Simulation summary

Q: What does EAM (force field) give for AuCu5 (P-62m)?
A: The cell volume V is 76.71 Å³ and the number of formula units Z is 1.

Task: estimate the PBEsol result for Hg<sub>4</sub>SnSe<sub>4</sub>Te (R3m).
Answer: unit cell volume (hexagonal axes, 30 atoms) 729.3 Å³

Task: estimate the PBEsol result for CdAl<sub>2</sub>SeTe<sub>3</sub> (P1).
Answer: conventional cell volume (7 atoms) 210.7 Å³

Task: estimate the MACE-MPA-0 (machine-learned potential) result for CaSnP<sub>2</sub>O<sub>8</sub> (C2/m).
Answer: cell volume V 318.6 Å³, number of atoms in the cell 24 and volume per atom 13.28 Å³

Task: estimate the r2SCAN result for MgCdHg<sub>2</sub>Te<sub>4</sub> (P4mm).
Answer: volume of the unit cell 225.1 Å³ and number of atoms in the cell 8

Task: estimate the PBEsol result for Mg3Hg3S5Se (P3m1).
Answer: cell volume V 234.2 Å³ and number of formula units Z 1

Q: What does r²SCAN+D3(BJ)-ATM give for AlB4N5 (I-4m2)?
A: The conventional cell volume (Z = 2) is 133.2 Å³ and the volume per atom is 6.662 Å³.

Q: What does PBE give for SrBaDySbO6 (F-43m)?
A: The cell volume V is 606.6 Å³ and the number of atoms in the cell is 40.

Q: What does PBE give for cesium tin fluoride (R3m)?
A: The unit cell volume (hexagonal axes, Z = 3) is 361.4 Å³.

Task: estimate the HSE06 result for Li2CdSiTe3Se (Cm).
Answer: unit cell volume 458.7 Å³, number of atoms in the cell 16 and volume per atom 28.67 Å³

Q: What does PBEsol give for BiInO<sub>2</sub>S (P4mm)?
A: The cell volume (Z = 1) is 90.70 Å³.

Q: What does MACE-MPA-0 (machine-learned potential) give for HfRuCoZn (F-43m)?
A: The volume of the conventional unit cell (Z = 4) is 233.8 Å³ and the volume per atom is 14.61 Å³.

Task: estimate the r2SCAN result for BaAg<sub>2</sub> (P6/mmm).
Answer: volume of the unit cell (3 atoms) 89.43 Å³

Task: estimate the r2SCAN result for LiTaCoH<sub>5</sub> (Imm2).
Answer: conventional cell volume (16 atoms) 116.0 Å³

Q: What does r2SCAN give for Th2C3 (I-43d)?
A: The volume of the unit cell (Z = 8) is 629.2 Å³.

Task: estimate the r2SCAN result for Ba2Sr4Ca5 (C2/m).
Answer: volume of the unit cell 1181 Å³, number of formula units Z 2 and volume per atom 53.70 Å³

Q: What does r2SCAN give for ZrTaSi<sub>2</sub>O<sub>7</sub> (C2) (remark: doubtful: the cells may be in different spin or electronic states, so their differences needn't come from the stated change)?
A: The cell volume (22 atoms) is 261.0 Å³.

Q: What does PBEsol give for Zn<sub>2</sub>CdS<sub>2</sub>Se (Cmc2<sub>1</sub>)?
A: The unit cell volume is 524.5 Å³ and the number of formula units Z is 4.

Q: What does r2SCAN give for Li<sub>2</sub>PtH<sub>3</sub> (Immm)?
A: The cell volume V is 109.9 Å³ and the number of atoms in the cell is 12.

Task: estimate the PBEsol result for LaCu<sub>2</sub>Sn<sub>3</sub> (P6/mmm).
Answer: unit-cell volume (Z = 1) 132.2 Å³

Q: What does MACE-MPA-0+D3(BJ) (machine-learned potential) give for Mo5Se9Te (Cm)?
A: The cell volume is 621.0 Å³, the number of atoms in the cell is 30 and the volume per atom is 20.70 Å³.

Q: What does r²SCAN+U give for LiMn<sub>2</sub>CrO<sub>4</sub> (Imma)?
A: The cell volume is 310.7 Å³, the number of formula units Z is 4 and the volume per atom is 9.710 Å³.

Q: What does PBEsol give for MgCe<sub>6</sub>Sn (P4/mmm)?
A: The conventional cell volume is 205.8 Å³ and the number of formula units Z is 1.

Q: What does r2SCAN give for Nb (Fd-3m)?
A: The unit-cell volume is 449.8 Å³ and the number of atoms in the cell is 24.

Q: What does optPBE-vdW give for K<sub>6</sub>Hg<sub>3</sub>O (C2/m)?
A: The volume of the conventional unit cell (Z = 2) is 765.2 Å³.

Q: What does PET-OMat-S (machine-learned potential) give for Cs<sub>2</sub>PbSnBr<sub>6</sub> (P4/mmm)?
A: The unit cell volume (10 atoms) is 422.7 Å³.

Task: estimate the PBE result for IrRh<sub>2</sub>Co<sub>9</sub> (P-62m).
Answer: cell volume V (12 atoms) 143.8 Å³

Task: estimate the PET-OMat-S (machine-learned potential) result for LiAg<sub>2</sub>MoO<sub>3</sub>F<sub>3</sub> (R3).
Answer: cell volume V (hexagonal axes, 30 atoms) 413.7 Å³

Q: What does PBEsol give for HgF2 (Fm-3m)?
A: The cell volume is 172.9 Å³ and the number of atoms in the cell is 12.

Q: What does r2SCAN give for CoNiSi (Pnma)?
A: The unit cell volume is 127.7 Å³, the number of atoms in the cell is 12 and the volume per atom is 10.64 Å³.

Q: What does PBEsol give for SnTiO4 (Cc)?
A: The cell volume V is 573.7 Å³ and the number of formula units Z is 4.

Q: What does r²SCAN+rVV10 give for La3AsN (C2/m)?
A: The volume of the conventional unit cell (20 atoms) is 556.0 Å³.